Calculated properties

Calculations on Fm-3m YSe(100) on C2/m NbSb2(20-1) with r2SCAN+rVV10 yield an ideal work of separation of 1.41 J m⁻², a minimum interfacial distance of 3.01 Å and a V_CPD of -2.15 eV.

Calculations on WN (10-10) [P-6m2] grown on CaTe (100) [Fm-3m] with r2SCAN+rVV10 (remark: this method failed a lab check: work of separation) yield an ideal work of separation of 0.567 J m⁻².

With r2SCAN+rVV10, we obtain for Fm-3m Au(111) on Cmce Bi2TeO6(111) (remark: this method failed a lab check: work of separation) an ideal work of separation of 0.641 J m⁻².

Calculations on the interface between Al (001) and ZrO₂ (210) (polar orthorhombic hafnia type) with r2SCAN+rVV10 (remark: this method failed its lab check) yield an ideal work of separation of 1.26 J m⁻², a work of adhesion (limited to the metal's work of cohesion) of 1.26 J m⁻² and a wetting angle of 87 deg.

With r2SCAN+rVV10, we obtain for the interface between TiN (001) and Al₂O₃ (0001) (corundum type) (remark: this method failed a lab check: a work of adhesion's change between two substrates) an ideal work of separation of 1.10 J m⁻², a work of adhesion (limited to the metal's work of cohesion) of 1.10 J m⁻² and a wetting angle of 112 deg.

Calculations on Fd-3m LaRu2(100) on P42/n Hf3Ge(100) with r2SCAN+rVV10 yield an ideal work of separation of 4.31 J m⁻², a minimum interfacial distance of 2.46 Å and a V_CPD of 0.05 eV.

Calculations on SiS₂ (110) [Ibam] grown on AgInSe₂ (101) [I-42d] with r2SCAN+rVV10 yield an ideal work of separation of 0.225 J m⁻², a minimum interfacial distance of 2.97 Å and an interfacial dipole of -0.487 eV.

Calculations on TmIn₃ (110) [Pm-3m] grown on Nb (110) [Im-3m] with r2SCAN+rVV10 yield an ideal work of separation of 2.89 J m⁻², a minimum interfacial distance of 2.84 Å and a V_CPD of -0.585 eV.

Calculations on Ge (100) [Fd-3m] grown on ThOSe (001) [P4/nmm] with r2SCAN+rVV10 yield an ideal work of separation of 0.913 J m⁻², a minimum interfacial distance of 3.10 Å and an interfacial dipole of -0.440 eV.

Calculations on TiSe₂ (0001) [P-3m1] grown on Co₂B (110) [I4/mcm] with r2SCAN+rVV10 yield an ideal work of separation of 1.75 J m⁻², a minimum interfacial distance of 2.38 Å and a V_CPD of 0.713 eV.

With r2SCAN+rVV10, we obtain for P-31c Ti3O(10-11) on Fm-3m Cu(110), fit 3 an ideal work of separation of 3.81 J m⁻², a minimum interfacial distance of 2.46 Å and a V_CPD of -1.05 eV.

With r2SCAN+rVV10, we obtain for Ta (111) [Im-3m] grown on SrMg₂Bi₂ (0001) [P-3m1] (remark: this method failed a lab check: work of separation) an ideal work of separation of 2.52 J m⁻².

Calculations on P42/nmc ZrO2(101) on Pmn21 Cu3AsS4(010) with r2SCAN+rVV10 yield an ideal work of separation of 0.78 J m⁻², a minimum interfacial distance of 2.01 Å and an interfacial dipole of -0.34 eV.

With r2SCAN+rVV10, we obtain for Fm-3m Cs2TeBr6(100) on P-4m2 AlGaAs2(001) [zincblende (100)] an ideal work of separation of 0.25 J m⁻², a minimum interfacial distance of 2.63 Å and an interfacial dipole of -1.46 eV.

With r2SCAN+rVV10, we obtain for LaPd₃ (111) [Pm-3m] grown on Au (111) [Fm-3m], coincidence cell 2 an ideal work of separation of 2.57 J m⁻², a minimum interfacial distance of 2.67 Å and a V_CPD of -1.53 eV.

With r2SCAN+rVV10, we obtain for NdZn (100) [Pm-3m] grown on CuCrO₂ (1-102) [R-3m] (remark: this method failed a lab check: work of separation) an ideal work of separation of 1.63 J m⁻².

With r2SCAN+rVV10, we obtain for BL CrI₃ a W_sep of 0.213 J m⁻², an interlayer shear stiffness of 9.7 GPa/nm and a vertical separation Δz from the lower layer's top atom to the upper layer's bottom atom of 3.527 Å.

Calculations on TaN (10-11) [P-62m] grown on TiGa₃ (112) [I4/mmm] with r2SCAN+rVV10 yield an ideal work of separation of 2.86 J m⁻², a minimum interfacial distance of 1.98 Å and a V_CPD of -0.0322 eV.

Calculations on TiO₂ (100) [P4₂/mnm] grown on SrZrN₂ (10-14) [R-3m] with r2SCAN+rVV10 yield an ideal work of separation of 0.722 J m⁻², a minimum interfacial distance of 2.47 Å and an interfacial dipole of 2.06 eV.

With r2SCAN+rVV10, we obtain for As₂Te₃ (100) [C2/m] grown on CaSe (100) [Fm-3m] an ideal work of separation of 0.282 J m⁻², a minimum interfacial distance of 3.15 Å and an interfacial dipole of 0.231 eV.

Calculations on TaSi₂ (10-10) [P6₄22] grown on Si₃N₄ (10-10) [P31c] with r2SCAN+rVV10 (remark: this method failed a lab check: work of separation) yield an ideal work of separation of 2.54 J m⁻².

Calculations on P-6m2 WC(10-10) on P42/mnm TiO2(100) with r2SCAN+rVV10 (remark: this method failed a lab check: work of separation) yield an ideal work of separation of 0.696 J m⁻².

Calculations on In₆WO₁₂ (0001) [R-3] grown on Mg₃Sb₂ (0001) [P-3m1] with r2SCAN+rVV10 yield an ideal work of separation of 1.21 J m⁻², a minimum interfacial distance of 1.99 Å and an interfacial dipole of 0.956 eV.

Calculations on ErAs (100) [Fm-3m] grown on SnO₂ (110) [P4₂/mnm] with r2SCAN+rVV10 (remark: this method failed a lab check: work of separation) yield an ideal work of separation of 1.27 J m⁻².